| formula | space group | system | theory | remark | result |
|---|---|---|---|---|---|
| Hf4AsN4Br2 | R-3m, No. 166 | - | r2SCAN+rVV10 | - | net spin moment 0.0 μB per atom |
| HfSr2S4 | Pbam, No. 55 | - | r2SCAN+D3(BJ) | doubtful: it includes the strain energy of another functional's geometry | formation energy -2.3 eV atom⁻¹ |
| AuNiLa | C2/m, No. 12 | - | r2SCAN | - | (ρλ)_max (worst transport axis) 19.9 ×10⁻¹⁶ Ω m² |
| Al4CO4 (aluminium tetraoxycarbide) | Cmc21, No. 36 | missing C atom (v_C) | HSE06 | further charges may be stable | ε(+/2+) − Ev 2.37 eV; Ec − ε(+/2+) 2.81 eV; ε(0/+) − Ev 3.08 eV; Ec − ε(0/+) 2.11 eV; ε(-/0) − Ev 4.48 eV; Ec − ε(-/0) 0.70 eV |
| BiScO3/CaSnO3 on Sr0.5Pb0.5TiO3(001) | - | - | a dielectric-dependent hybrid with spin–orbit coupling | this method failed a lab check: barrier for electrons | conduction band offset of CaSnO3 with respect to BiScO3 -0.196 eV |
| ordered Ba0.5Ca0.5Zr4P6O24 | P-1, No. 2 | - | r2SCAN | - | Ca quadrupolar coupling constant CQ (absolute value) 4.64 MHz; position of the highest-frequency peak in the calcium NQR spectrum 0.990 MHz |
| BiZn5La6 | Cmmm, No. 65 | - | r2SCAN | - | net spin moment 0.0 μB per atom |
| ordered AlAs0.8Sb0.2 | I-4m2, No. 119 | - | PET-OMat-S+D3(BJ) (machine-learned potential) | - | lowest Γ-point phonon frequency excluding acoustic modes (imaginary reported as negative) 56.77 cm-1; average κL at room temperature 32.23 W m-1 K-1; lattice contribution to the thermal conductivity normal to the c axis at room temperature 38.44 W m-1 K-1; isotropic average of the lattice thermal conductivity tensor at room temperature in the absence of isotopic disorder 32.44 W m-1 K-1 |
| PtSnTe | Pca21 | (100) surface, 6.5 Å film | PBEsol | - | D(E) averaged from about 0.2 eV below to about 0.2 eV above EF 0.264 states/eV per atom |
| Pt3FeY2Si4 | P-4m2, No. 115 | - | r2SCAN | - | C11 218 GPa; C12 78.4 GPa; C13 122 GPa; C33 218 GPa; C44 72.7 GPa; C66 43.4 GPa |
| AgLa2O | Cmcm, No. 63 | - | r2SCAN | - | formation energy -1.6 eV atom⁻¹ |
| Cu2BiO4 | I41/a, No. 88 | - | HSE06 | - | calculated band gap Eg 1.4 eV |
| BaUNpS6 | P-31c | - | r2SCAN+rVV10 | - | Bader volume averaged over Ba sites 28.6 Å^3; Bader volume averaged over U sites 17.4 Å^3; Bader volume averaged over Np sites 19.2 Å^3; Bader volume averaged over S sites 33.0 Å^3 |
| AlAgSiS4 | I-4, No. 82 | - | r2SCAN | - | elastic shear modulus 19.6 GPa; Young modulus 51.2 GPa; Poisson's ratio σ 0.31; ρ_calc 3.12 g/cm3; bulk modulus (K) 43.8 GPa; AU 1.0 |
| amorphous B62Si38 oxide | - | - | r2SCAN+rVV10 | a learned potential made the glass | volumetric mass density 2.036 g/cm3; Young modulus 37.693 GPa; mean cation coordination number 3.383; average bond length 1.480 Å; per-atom formation energy -2.700 eV atom⁻¹ |
| Bi3Mg4K | P4/mmm, No. 123 | - | PET-MAD-S 1.6+D3(BJ) (machine-learned potential) | - | lowest Γ-point phonon frequency excluding acoustic modes (imaginary reported as negative) 46.48 cm-1; average κL at room temperature 2.019 W m-1 K-1; lattice contribution to the thermal conductivity normal to the c axis at room temperature 2.711 W m-1 K-1; lattice thermal conductivity κL along c at room temperature 0.635 W m-1 K-1; isotropic average of the lattice thermal conductivity tensor at room temperature in the absence of isotopic disorder 2.103 W m-1 K-1 |